r2SCAN, of the electrons alone predicts that Ca3AsN in Imma, orthorhombic has a birefringence of 0.007 and a refractive index of 2.737.

HSE06, of the electrons alone, at long wavelengths predicts that PbTiO3 in Cmcm has a birefringence of 0.182 and a refractive index of 2.140. Measurements on PbTiO3 (tetragonal, P4mm) find a refractive index of 2.75 (at 589 nm).

r2SCAN, of the electrons alone, at long wavelengths predicts that Zn(OH)I in Cc, monoclinic has a birefringence of 0.158 and a refractive index of 1.831.

r2SCAN, of the electrons alone, at long wavelengths predicts that YAs2O4Cl in P2/c, monoclinic has a birefringence of 0.142 and a refractive index of 2.154.